K2Sn2O3 (space group I213) / r2SCAN (remark: signs depend on the cell's orientation) / bare electronic contribution to r<sub>41</sub> 0.29 pm/V
tungsten trioxide (space group P2<sub>1</sub>2<sub>1</sub>2<sub>1</sub>, No. 19) / r2SCAN (remark: signs depend on the cell's orientation) / bare electronic contribution to r<sub>63</sub> 0.04 pm/V / bare electronic contribution to r<sub>41</sub> 0.04 pm/V / bare electronic contribution to r<sub>52</sub> 0.05 pm/V
Cu<sub>3</sub>VTe<sub>3</sub>S (space group R3m, No. 160) / r2SCAN (remark: signs depend on the cell's orientation) / bare electronic contribution to r<sub>33</sub> -0.72 pm/V / bare electronic contribution to r<sub>22</sub> -1.42 pm/V / bare electronic contribution to r<sub>13</sub> -0.23 pm/V / bare electronic contribution to r<sub>51</sub> -0.26 pm/V
Ag<sub>2</sub>CuPS<sub>4</sub> (space group I-4, No. 82) / r2SCAN (remark: signs depend on the cell's orientation) / bare electronic contribution to r<sub>63</sub> -1.31 pm/V / bare electronic contribution to r<sub>13</sub> -1.77 pm/V / bare electronic contribution to r<sub>41</sub> -1.34 pm/V / bare electronic contribution to r<sub>51</sub> -1.82 pm/V
MgZnSnF<sub>6</sub> (space group P312, No. 149) / r2SCAN (remark: signs depend on the cell's orientation) / bare electronic contribution to r<sub>22</sub> -0.05 pm/V / bare electronic contribution to r<sub>41</sub> 0.00 pm/V
Ag<sub>2</sub>Al<sub>2</sub>Se<sub>3</sub>S (space group C2, No. 5) / r2SCAN (remark: signs depend on the cell's orientation) / bare electronic contribution to r<sub>43</sub> -0.79 pm/V / bare electronic contribution to r<sub>12</sub> 0.74 pm/V / bare electronic contribution to r<sub>61</sub> 0.71 pm/V / bare electronic contribution to r<sub>32</sub> -0.81 pm/V / bare electronic contribution to r<sub>63</sub> -0.71 pm/V / bare electronic contribution to r<sub>52</sub> -0.71 pm/V
Ge3Si13 (space group P1) / r2SCAN (remark: signs depend on the cell's orientation) / bare electronic contribution to r<sub>33</sub> 0.01 pm/V / bare electronic contribution to r<sub>22</sub> 0.01 pm/V / bare electronic contribution to r<sub>61</sub> 0.01 pm/V / bare electronic contribution to r<sub>12</sub> 0.01 pm/V / bare electronic contribution to r<sub>51</sub> 0.00 pm/V / bare electronic contribution to r<sub>43</sub> 0.00 pm/V
chalcopyrite zinc silicon arsenide / r2SCAN (remark: signs depend on the cell's orientation) / bare electronic contribution to r<sub>63</sub> -3.00 pm/V / bare electronic contribution to r<sub>41</sub> -2.95 pm/V